First-principles data

the MnFe₂GeN (100) surface [No. 140] (5.1 Å thin film) was studied in DFT-PBEsol (remark: not the ground state), where its spin polarisation in the vicinity of the Fermi level equals -47.98 %.
Within DFT-r2SCAN, CuPd₆W [No. 123] (remark: metallic, and in good metals electrons carry most of the heat) is found to have a K/μ of 2.47, a longitudinal sound velocity v_L of 5.01 km/s, a S-wave velocity V_S of 2.57 km/s, an average elastic wave velocity v_m of 2.88 km/s, a Debye temperature (Θ_D) of 352 K and a lower limit of lattice thermal conductivity of 0.95 W/mK.
Within OFR2, Ga₂InN₂As [No. 156] (under 10 GPa) is found to have a near-Fermi-level density of states (DOS, window half-width ≈ 0.2 eV) of 0.080 states/eV per atom.
a crystalline titanium carbide/amorphous alumina gate stack was studied in DFT-r2SCAN (remark: a learned potential made the glass), where its vacuum work function of the separated metal slab equals 4.470 eV and its unrelaxed interfacial separation energy per unit area equals 1.114 J/m2.
Cl substituting for N in θ-TaN [P-6m2] (1 in 18) was studied in rev-vdW-DF2, where its near-Fermi-level density of states (DOS, window half-width ≈ 0.4 eV) equals 0.158 states/eV per atom.
Within HSE06 + SOC, hole carriers in TaAg₃Te₂Se₂ [No. 35] is found to have a Seebeck coefficient α for a doping density of 1e+18/cm³ at 900 K of 596 μV/K, a Seebeck coefficient α for a doping density of 1e+19/cm³ at 900 K of 400 μV/K, a Seebeck coefficient α for a doping density of 1e+20/cm³ at 900 K of 224 μV/K and a Seebeck coefficient α for a doping density of 1e+21/cm³ at 900 K of 108 μV/K.
Within DFT-r2SCAN, InAgTh [No. 194] is found to have a theoretical band-gap energy (incl. SOC) of 0.00 eV.
a crystalline TaAlN₂/amorphous alumina gate stack, with 2 O/nm² at the interface was studied in r2SCAN with HSE06 band edges (remark: a learned potential made the glass; doubtful), where its p-type SBH equals 4.149 eV.